DFT results

r²SCAN gives Ca₂Cu₂InPd₅ (P4/mbm, tetragonal) a mean atomic volume of 17.2 Å^3/atom.
r²SCAN predicts that BiO₃Zn (R3, rhombohedral) has a density of 8.44 g/cc, a ΔE vs. competing phases of 116 meV atom⁻¹ and an atomization energy per atom of 3.65 eV per atom.
r2SCAN + spin-orbit coupling predicts that electrons in Cu2CdGeSe2S2 (Fmm2) (remark: The undoped crystal's own electrons and holes change the coefficient by 10 μV/K or more up to 10¹⁸ per cm³ at 600 K and up to 10¹⁹ at 900 K, and the second set's often at heavier doping and lower temperature too. Those values hang on the gap, and on giving electrons and holes the same relaxation time. r2SCAN usually makes a gap too narrow. HSE06 gives these bands a gap of 1.19 eV) has a maximum power factor divided by relaxation time at 300 K of 2.8 ×10¹⁰ W/(m K² s), a maximum power factor divided by relaxation time at 600 K of 9.5 ×10¹⁰ W/(m K² s) and a maximum power factor divided by relaxation time at 900 K of 19 ×10¹⁰ W/(m K² s).
r2SCAN with HSE06 band edges gives the point defect F_S in Bi₂CuKS₄ (Cmc2₁, orthorhombic) (4a site at (0, 0.43, 0.01)) a ZPL energy for hole capture by the -3 charge state of 1.17 eV, a lattice relaxation energy for hole capture by the -3 charge state of 0.47 eV, an avg. phonon energy (h⁺ capture at q = -3) of 18 meV, a lower bound on the Huang–Rhys factor S for hole capture in charge state -3 of 26.2, a classical activation energy for non-radiative capture of a hole by the defect with charge -3 of 0.25 eV and a PL band maximum ħω_max for radiative capture of a VBM hole in charge state -3 of 0.69 eV.
r²SCAN predicts that NaCl-type OSr has an average second-order on-site IFC of Sr atoms of 123 N/m and an average second-order on-site IFC of O atoms of 90 N/m.
PBEsol gives K₄P₂PdS₈ (P1̄, triclinic) a formation energy per atom of -0.88 eV per atom.
r2SCAN+rVV10 predicts that KTl2In3Br6 (C2/m) has a potassium 3p occupation number per atom of 6.0, an occupied K 3p band center relative to the valence band maximum of -13.05 eV, a thallium 6s occupation number per atom of 1.9, an occupied Tl 6s band center relative to the valence band maximum of -4.39 eV, a thallium 6p occupation number per atom of 0.9 and an indium 5s occupation number per atom of 1.9.
r2SCAN+rVV10 predicts that EuSn3I8 (R-3m) has an electron effective mass of 0.41 m₀.
r2SCAN+rVV10 gives Si(110) (Fd3̄m) covered by Cu₃NbS₄(110) (P4̄3m), fit 2 a shortest nearest-neighbor distance across the interface of 2.22 Å.
r2SCAN+rVV10 predicts that Cs₂Cu₂In₂Te₅ (I4̄, tetragonal) has a mean atomic volume of 35.9 Å^3/atom.
r2SCAN+rVV10 gives melt-quenched amorphous Ge₁₃Se₈₇ (remark: a learned potential made the glass) a harmonic cV at 100 K of 0.224 J/g·K, a harmonic cV at 150 K of 0.265 J/g·K, a harmonic cV at 200 K of 0.285 J/g·K, a harmonic cV at 250 K of 0.296 J/g·K, a harmonic cV at 300 K of 0.303 J/g·K and a harmonic cV at 400 K of 0.310 J/g·K.
r²SCAN gives Ca₂Ge₄IrPd₃ (P4̄m2, tetragonal) an elastic constant C11 of 151 GPa, an elastic constant C12 of 73.6 GPa, an elastic constant C13 of 96.5 GPa, an elastic constant C33 of 171 GPa, an elastic constant C44 of 43.8 GPa and an elastic constant C66 of 47.8 GPa.
r²SCAN gives AuCHfZr (R3m, rhombohedral) an Im ε_inter at ħω = 3 eV of 10 and an Im ε_inter at ħω = 5 eV of 8.3.
HSE06 predicts that LaP₂Rh₅Sn (P4/mmm, tetragonal) has a calculated band gap Eg of 0.00 eV.
r2SCAN+rVV10 predicts that Br₆HgPbTl₂ (R3, rhombohedral) has a formation energy per atom of -0.81 eV per atom.
r²SCAN predicts that La₄Ru₂Zn (R3̄m, rhombohedral) has an Im ε_inter at ħω = 0.5 eV of 53, an Im ε_inter at ħω = 0.75 eV of 46, an Im ε_inter at ħω = 1 eV of 37, an Im ε_inter at ħω = 1.25 eV of 28, an Im ε_inter at ħω = 1.5 eV of 20 and an Im ε_inter at ħω = 2 eV of 19.